{"compound": "Zn₂La₃YO₈", "space_group": "Amm2", "method": "PBEsol", "volume of the conventional unit cell [Å³]": 371.0, "number of atoms in the cell": 28}
{"compound": "HfSi₃O₈", "space_group": "Fmm2", "method": "PET-OMat-S (machine-learned potential)", "volume of the conventional unit cell (Z = 4) [Å³]": 993.7}
{"compound": "CuCdCr₄O₈", "space_group": "I4̄m2", "method": "r2SCAN+U", "volume of the conventional unit cell (28 atoms) [Å³]": 303.0}
{"compound": "PbMg₃SeTe₃", "space_group": "Pmm2", "method": "r2SCAN", "volume of the conventional unit cell [Å³]": 279.8, "number of atoms in the cell": 8, "volume per atom [Å³]": 34.98}
{"compound": "CdZnSe2", "space_group": "P3m1", "method": "r2SCAN", "volume of the conventional unit cell (4 atoms) [Å³]": 102.4}
{"compound": "hexagonal terbium indate", "space_group": "P6₃cm", "method": "PBE0", "volume of the conventional unit cell [Å³]": 422.7, "number of formula units Z": 6}
{"compound": "YCuW₂O₈", "space_group": "P1̄", "method": "HSE06", "volume of the conventional unit cell (Z = 1) [Å³]": 156.2}
{"compound": "Pb₂Zn₃S₃Se₂", "space_group": "R3m", "method": "vdW-DF3-opt2", "volume of the conventional unit cell (hexagonal axes) [Å³]": 769.4, "number of atoms in the cell": 30}
{"compound": "Y₇TiIr₁₆O₄₈", "space_group": "P31m", "method": "r2SCAN", "volume of the conventional unit cell [Å³]": 874.8, "number of atoms in the cell": 72}
{"compound": "Ca₅La₆PdGa₁₈O₆S₃₆", "space_group": "P1", "method": "HSE06", "volume of the conventional unit cell (72 atoms) [Å³]": 1590, "volume per atom [Å³]": 22.09}
{"compound": "Hf2SiGeO8", "space_group": "I-4m2", "method": "LDA", "volume of the conventional unit cell [Å³]": 261.4, "number of formula units Z": 2}
{"compound": "KCoCl3", "space_group": "Pnma", "method": "r2SCAN+U+rVV10", "volume of the conventional unit cell (Z = 4) [Å³]": 451.2}
{"compound": "La₃AsN", "space_group": "R3̄", "method": "r2SCAN", "volume of the conventional unit cell (hexagonal axes, Z = 6) [Å³]": 822.3, "volume per atom [Å³]": 27.41}
{"compound": "YHfFe4", "space_group": "F-43m", "method": "PBE", "volume of the conventional unit cell (Z = 4) [Å³]": 362.6, "volume per atom [Å³]": 15.11}
{"compound": "Ag₂TaNbO₆", "space_group": "Amm2", "method": "revPBE", "volume of the conventional unit cell [Å³]": 366.7, "number of formula units Z": 2}
{"compound": "CaMgBiCl", "space_group": "R3̄m", "method": "vdW-DF3-opt1", "volume of the conventional unit cell (hexagonal axes, 24 atoms) [Å³]": 659.1}
{"compound": "Hf₂S (dihafnium sulfide)", "space_group": "P6₃/mmc", "method": "PBEsol", "volume of the conventional unit cell [Å³]": 113.1, "number of atoms in the cell": 6}
{"compound": "KCu₂VSe₄", "space_group": "Ama2", "method": "r2SCAN+rVV10", "volume of the conventional unit cell [Å³]": 767.0, "number of atoms in the cell": 32}
{"compound": "hexagonal perovskite Ba₅Nb₄O₁₅", "method": "PBEsol", "volume of the conventional unit cell (24 atoms) [Å³]": 337.3}
{"compound": "Ca3MgFe2(CO3)6", "space_group": "P-1", "method": "r2SCAN+U", "volume of the conventional unit cell [Å³]": 325.8, "number of atoms in the cell": 30}
{"compound": "TlAuUNTe", "space_group": "P4/nmm", "method": "r2SCAN", "volume of the conventional unit cell (Z = 2) [Å³]": 235.4}
{"compound": "Al4SeS5", "space_group": "C2", "method": "HSE06", "volume of the conventional unit cell [Å³]": 352.8, "number of atoms in the cell": 20}
{"compound": "CaCdH₂O₂F₂", "space_group": "Pm", "method": "SevenNet-0 (machine-learned potential)", "volume of the conventional unit cell [Å³]": 99.04, "number of atoms in the cell": 8, "volume per atom [Å³]": 12.38}
{"compound": "SrPbSn2O6", "space_group": "P4/mmm", "method": "SevenNet-l3i5 (machine-learned potential)", "volume of the conventional unit cell (10 atoms) [Å³]": 139.9, "volume per atom [Å³]": 13.99}